First-principles data

## BaCoPdSb2 in P4/nmm
r2SCAN results
electrons per atom (filled shells, Ba 5p): 6.0
band centre from the Fermi level (filled shells, Ba 5p): -13.50 eV
electrons per atom (filled shells, Co 3d): 7.8
band centre from the Fermi level (filled shells, Co 3d): -2.29 eV
electrons per atom (filled shells, Pd 4d): 9.4
band centre from the Fermi level (filled shells, Pd 4d): -3.26 eV

## ordered MgIn0.25Ga3.75 in P4/mmm
r2SCAN results
permittivity at 633 nm (ε1): -49
permittivity at 633 nm (ε2): 21

## Ga2IrPdSr in P4/nmm
r2SCAN results
reflectance (450 nm): 53 %
reflectance (550 nm): 58 %
reflectance (633 nm): 60 %
reflectance (650 nm): 61 %

## O3SSr in Pnma
r2SCAN + SOC results
r2SCAN gap with the coupling: 5.20 eV

## orthorhombic titanium monosilicide (001)/orthorhombic InGaN2 (010) [wurtzite (10-10)] stack
r2SCAN+rVV10 results
shortest distance across: 1.84 Å
interface dipole: 0.12 eV

## N2O4 in P21/c
r2SCAN+rVV10 results
distance to the next valence band: 0.15 eV

## AgAlPtRu in F-43m
r2SCAN-L results
density of states within about 0.2 eV of the Fermi level: 0.970 states/eV per atom
mean Fermi velocity: 2.741 10⁵ m/s
spin polarisation near the Fermi level: -39.81 %
largest spin moment on one atom: 0.672 μB

## BaLa2MnS5 in I4/mcm
r2SCAN results
mean spins with what they induce (Mn): 4.96 μB

## As4BeCd in F222
r2SCAN+rVV10 results
formation energy: -0.08 eV/atom

## Ni2Si2TiZr in R3m
PBEsol results
remark: without LO-TO splitting
highest zone-center phonon frequency: 359 cm-1

## C20H12Cl2N2Pd in P-1
r2SCAN+rVV10 results
mean Bader charge (N): -1.24 e
mean Bader charge (H): 0.09 e
mean Bader charge (Pd): 0.77 e
mean Bader charge (C): 0.09 e
mean Bader charge (Cl): -0.58 e

## CsN2Ta in I-42d
r2SCAN results
distance to the next valence band: 0.00 eV